Simulation summary

With r2SCAN with HSE06 band edges, we obtain for the point defect F_O in pyrochlore Sc₂Si₂O₇ (48f site at (0.43, 0.12, 0.12), most favorable growth conditions for the defect) (remark: further charges may be stable) a defect formation energy ΔH_D,q (q = +1, E_F = E_V) of -3.08 eV.

With DFT-HSE06, we obtain for C₂H₇FeO₈P (P2₁/c, #14) a size of the largest magnetic moment inside any iron atomic sphere of 3.49 μB.

With r2SCAN+rVV10, we obtain for In6Se3S2 (R-3m) (at 300 K) a force from third-order IFCs as % of that from second-order IFCs at classical thermal displacements of 27, a Γ_4ph as a percentage of Γ_total for heat-carrying phonons of 18 and a tunnelling contribution as a percentage of thermal conductivity of 31.

With DFT-HSE06, we obtain for In₄PNSb₂ (Amm2, #38) a lowest zone-center optical phonon frequency (negative if imaginary) of 36.98 cm⁻¹.